When antifluorite Li2Te (Fm-3m) is calculated with PBE+D2, the volume of the unit cell (12 atoms) is 267.0 Å³. We ran SevenNet-l3i5 (machine-learned potential) on Ga3AlSb4 (Pmm2) and found that its volume of the unit cell is 237.4 Å³ and its number of formula units Z is 1. We ran rVV10 on C4H9AsO4S (Pc, no. 7) and found that its volume of the unit cell is 424.2 Å³ and its number of formula units Z is 2. We ran r2SCAN+D3(BJ) on SnO2 (P-3m1) and found that its volume of the unit cell is 39.61 Å³ and its number of formula units Z is 1. When SrTiPt2Al (I-4m2, no. 119) is calculated with DFT (r2SCAN), the volume of the unit cell (10 atoms) is 202.4 Å³ and the volume per atom is 20.24 Å³. We ran r2SCAN+rVV10 on AlSiAs4Te3 (P-3) and found that its volume of the unit cell (18 atoms) is 519.7 Å³. When ZrSe2 (I-42d, no. 122) is calculated with DFT-PBE, the volume of the unit cell (12 atoms) is 427.7 Å³ and the volume per atom is 35.64 Å³. We ran DFT-PBEsol on BaInGe (Pnma) and found that its volume of the unit cell is 345.2 Å³ and its number of atoms in the cell is 12. When trirutile MgBi2O6 is calculated with SevenNet-l3i5 (machine-learned potential), the volume of the unit cell is 241.4 Å³, the number of atoms in the cell is 18 and the volume per atom is 13.41 Å³. We ran DFT-PBEsol on Hf2GeSiO8 (I-4, no. 82) and found that its volume of the unit cell is 237.2 Å³ and its number of formula units Z is 2. We ran PET-MAD-S 1.6+D3(BJ) (machine-learned potential) on C12H16Cl4N2O6Pt (P-1, no. 2) and found that its volume of the unit cell (Z = 1) is 450.6 Å³ and its volume per atom is 10.99 Å³. When Sr(OH)2 (Pnma, no. 62) is calculated with DFT-PBE, the volume of the unit cell (20 atoms) is 242.4 Å³. We ran DFT-PBEsol on Y3ReB7 (Cmcm, no. 63) and found that its volume of the unit cell is 510.9 Å³ and its number of atoms in the cell is 44. When CeRhAl4Si2 (P4/mmm, no. 123) is calculated with DFT (r2SCAN), the volume of the unit cell (Z = 1) is 142.6 Å³. We ran vdW-DF3-opt2 on NbNi2Si3 (P-4m2) and found that its volume of the unit cell is 86.07 Å³ and its number of formula units Z is 1. When Cs2Na2ZrTe4 (C222, no. 21) is calculated with r2SCAN+rVV10, the volume of the unit cell (Z = 2) is 767.5 Å³. We ran rigid-ion Morse (force field) on MgAl2O4 (Imma, no. 74) and found that its volume of the unit cell is 255.3 Å³ and its number of formula units Z is 4. When Cd2SeTe (P4/nmm, no. 129) is calculated with DFT (r2SCAN), the volume of the unit cell is 206.0 Å³ and the number of formula units Z is 2. When LuOF (R-3m) is calculated with r2SCAN+rVV10, the volume of the unit cell (hexagonal axes, Z = 6) is 240.8 Å³ and the volume per atom is 13.38 Å³. We ran optB88-vdW on WV3SeTe7 (Pm, no. 6) and found that its volume of the unit cell is 307.2 Å³ and its number of formula units Z is 1. We ran DFT (r2SCAN) on Ca2SnSe2S (Imm2, no. 44) and found that its volume of the unit cell (Z = 2) is 309.7 Å³. We ran r2SCAN+U on Cd2UF8 (I-42m, no. 121) and found that its volume of the unit cell is 324.3 Å³ and its number of formula units Z is 2. When Nb2TaAu2 (I4/mmm, no. 139) is calculated with hybrid DFT (HSE06), the volume of the unit cell is 175.5 Å³ and the number of formula units Z is 2. We ran DFT-PBEsol on CoTe2 (P-3m1, no. 164) and found that its volume of the unit cell (Z = 1) is 64.66 Å³. We ran rSCAN on Pt2Al (Fm-3m, no. 225) and found that its volume of the unit cell (Z = 4) is 193.0 Å³ and its volume per atom is 16.08 Å³. We ran DFT-PBE on Cr8PdSi2Sb4 (I-42m, no. 121) and found that its volume of the unit cell (30 atoms) is 457.8 Å³. We ran HISS on Ti2ZnN (P6_3/mmc, no. 194) and found that its volume of the unit cell (Z = 2) is 102.6 Å³ and its volume per atom is 12.83 Å³. We ran r2SCAN+rVV10 on Sc4AsSe3 (Cmmm, no. 65) and found that its volume of the unit cell (16 atoms) is 323.9 Å³ and its volume per atom is 20.24 Å³. We ran SG4 on NaAuZn2Sn (I4mm, no. 107) and found that its volume of the unit cell (Z = 2) is 201.2 Å³. We ran DFT-PBEsol on CaLaBe2Si2 (P-3m1, no. 164) and found that its volume of the unit cell is 114.7 Å³ and its number of atoms in the cell is 6. When Ti2CoNi2Si4 (P-3m1) is calculated with r2SCAN+rVV10, the volume of the unit cell (9 atoms) is 123.4 Å³. We ran DFT (r2SCAN) on TiTa3Mo4 (P4/mmm, no. 123) and found that its volume of the unit cell (Z = 1) is 131.3 Å³ and its volume per atom is 16.41 Å³.